CaTa4VO12 in P1; r2SCAN+U; unit cell volume (18 atoms) 228.6 Å³
BiAuO₂ in R3̄m; r²SCAN; unit cell volume (hexagonal axes, 12 atoms) 221.0 Å³
Ti₅C₂N₃ in I4/mmm; GGA-PBEsol; unit cell volume 190.8 Å³; number of atoms in the cell 20
Ti₂VC₂Si in P6̄m2; r²SCAN; unit cell volume (12 atoms) 137.1 Å³
ordered Cd₀.₄Hg₀.₆Se in R3m; MACE-MPA-0 (machine-learned potential); unit cell volume (hexagonal axes) 924.1 Å³; number of atoms in the cell 30
Sc₂HfN in Immm; r2SCAN+D3(BJ); unit cell volume (8 atoms) 142.7 Å³
Nb3VSi2Sn2 in P-6m2; r²SCAN; unit cell volume 296.3 Å³; number of formula units Z 2
ZnInBr3 in Pnma; r2SCAN+rVV10; unit cell volume (20 atoms) 540.2 Å³; volume per atom 27.01 Å³
RuIrZn₂ in Fm3̄m; r²SCAN; unit cell volume (16 atoms) 216.0 Å³
vacancy-ordered double perovskite Rb₂SeBr₆; GGA-PBEsol; unit cell volume 1147 Å³; number of atoms in the cell 36; volume per atom 31.87 Å³
BaSrMg₄As₄ in C2/m; GGA-PBEsol; unit cell volume 511.2 Å³; number of formula units Z 2
Nb2WGe2 in P4/mbm; PET-OMat-S (machine-learned potential); unit cell volume (Z = 2) 165.0 Å³
anatase TiO₂ in I4₁/amd; GGA-PBEsol; unit cell volume (12 atoms) 136.2 Å³
Ca₂RhAs₂ in C2/m; r²SCAN; unit cell volume 430.6 Å³; number of formula units Z 4
NiFe₅ in P2/m; r²SCAN; unit cell volume (6 atoms) 70.74 Å³
CaCdNi₄O₈ in F4̄3m; CHGNet 0.3.0 (machine-learned potential); unit cell volume (56 atoms) 657.0 Å³; volume per atom 11.73 Å³
Ta2GaSi in P63/mmc; SOGGA; unit cell volume (8 atoms) 135.9 Å³; volume per atom 16.99 Å³
CuAl in Pm-3m; HSE; unit cell volume (Z = 1) 26.56 Å³
YHS in P2₁3; r2SCAN+D4; unit cell volume (12 atoms) 210.8 Å³
Pt₄Au in C2/m; r²SCAN; unit cell volume 157.0 Å³; number of formula units Z 2; volume per atom 15.70 Å³
Cs₂TlGaSe₆ in Cm; DFT-LDA; unit cell volume (20 atoms) 617.0 Å³
EuAuGe in Imm2; r²SCAN; unit cell volume (12 atoms) 267.0 Å³
body-centered tetragonal ZnO; DFT-LDA; unit cell volume (Z = 4) 96.35 Å³; volume per atom 12.04 Å³
PbSrHf₂O₆ in P4mm; SevenNet-0 (machine-learned potential); unit cell volume (10 atoms) 143.7 Å³; volume per atom 14.37 Å³
W₂Pt in Fm3̄m; DFT-LDA; unit cell volume 213.9 Å³; number of atoms in the cell 12
Na2CuAuBr6 in Cm; r2SCAN+rVV10; unit cell volume 587.2 Å³; number of atoms in the cell 20; volume per atom 29.36 Å³
Y₂C₂Te in Cmcm; r2SCAN+rVV10; unit cell volume 393.0 Å³; number of formula units Z 4; volume per atom 19.65 Å³
KPtSbO₄ in Pnma; r²SCAN; unit cell volume 467.3 Å³; number of formula units Z 4
Ag3Pd in Pm-3m; DFT-LDA; unit cell volume (Z = 1) 62.27 Å³
IrVO₄ in P2/c; r²SCAN; unit cell volume 120.4 Å³; number of atoms in the cell 12; volume per atom 10.03 Å³
CsRb₂TcO₄ in I4̄2m; GGA-PBEsol; unit cell volume (16 atoms) 340.9 Å³
Sc₅PdGa₄ in P4/mmm; HSE12+SOC; unit cell volume (Z = 1) 185.9 Å³